Q: What does PET-OMAD-S (machine-learned potential) give for Ti3Pt3Ge2Sn (space group I-4m2)?
A: The lowest zone-center optical phonon frequency (negative if imaginary) is 76.25 1/cm.

Q: What does DFT-HSE06 give for trigonal Mg₂SnTe₃ (space group P3̄m1) (remark: doubtful: the gap is so narrow that the bands may be crossed or inverted)?
A: The theoretical minimum vertical band gap is 1.343 eV.

Q: What does DFT-r2SCAN give for double perovskite Ba₂ScSbO₆?
A: The pressure coefficient of the band gap dE_g/dP is 59.6 meV/GPa, the theoretical dE_g/d ln V is -9.17 eV, the theoretical dE_g^dir/d ln V is -9.21 eV and the bulk modulus is 154 GPa.

Task: estimate the r2SCAN+rVV10 result for cubic ZnSe(100)/emplectite BiCuS₂(001).
Answer: work of separation (WoS) 0.42 J m-2, minimum atom–atom distance between film and substrate 2.34 Å and interface dipole potential 0.33 eV

Q: What does r2SCAN+rVV10 with HSE06 band edges give for cubic AgBr(100) covered by cubic IrP₃(100)?
A: The barrier height for holes going from IrP₃ to AgBr is 1.13 eV and the barrier height for electrons going from AgBr to IrP₃ is -0.12 eV.

Q: What does DFT-r2SCAN give for tetragonal ScMnRuSi₂ (space group I4̄m2)?
A: The mean Bader atomic volume of scandium is 11.4 Å³, the mean Bader atomic volume of manganese is 12.1 Å³, the mean Bader atomic volume of ruthenium is 19.8 Å³ and the mean Bader atomic volume of silicon is 16.7 Å³.

Task: estimate the r2SCAN+rVV10 result for RbHTe (space group Amm2).
Answer: ⟨q_Bader⟩(Rb) 0.79 e, ⟨q_Bader⟩(H) -0.03 e and ⟨q_Bader⟩(Te) -0.76 e

Task: estimate the DFT-r2SCAN result for hexagonal Sc₄C₂BiSb (space group P6̄m2) (remark: metallic, and in good metals electrons carry most of the heat).
Answer: bulk/shear modulus ratio 1.76, longitudinal wave speed cL 5.43 km s⁻¹, vt 3.09 km s⁻¹, average acoustic velocity 3.44 km s⁻¹, Debye temperature 387 K and lower limit of lattice thermal conductivity 0.93 W/(m·K)

Q: What does DFT-r2SCAN give for orthorhombic BaMgF₄ (space group Cmc2₁)?
A: The centre wavenumber of the strongest Raman band is 95 1/cm, the area percentage of the strongest Raman peak is 13, the Raman efficiency (strongest line) is 3.1 ×10⁻⁹ per cm per sr, the summed Raman efficiency ΣS_i (all peaks) is 24 ×10⁻⁹ per cm per sr and the average ion-clamped dielectric constant is 2.23.

Q: What does r2SCAN+rVV10 give for cubic Bi₅S₈ (space group F4̄3m)?
A: The electron occupation of the 6s subshell per bismuth atom is 1.9, the centre of gravity of the occupied Bi 6s states with respect to the Fermi energy is -10.08 eV, the electron occupation of the 6p subshell per bismuth atom is 2.2, the electron occupation of the 3p subshell per sulfur atom is 4.6 and the centre of gravity of the occupied S 3p states with respect to the Fermi energy is -2.21 eV.

Task: estimate the DFT-r2SCAN result for orthorhombic RbSO₃F (space group Pnma).
Answer: m*_DOS (electrons) 0.56 mₑ, CB effective density of states at 300 K 1.1e+19 per cm³, energy distance from the lowest conduction band to the next 1.41 eV, effective hole mass 18 mₑ, hole density-of-states effective mass 18 mₑ and VB effective density of states at 300 K 2e+21 per cm³

Task: estimate the DFT-PBE result for Be4B (space group P4/nmm).
Answer: shear modulus (isotropic average) 151 GPa, polycrystalline Young's modulus E 332 GPa, ν_iso 0.102, elastic modulus C11 371 GPa, elastic modulus C12 -12.1 GPa and elastic modulus C13 55.3 GPa
As measured, it has a shear modulus of 135 GPa (ceramic, contains BeO and BeB2 impurities and some porosity) and a Poisson's ratio of 0.094 (ceramic, 1.5% voids).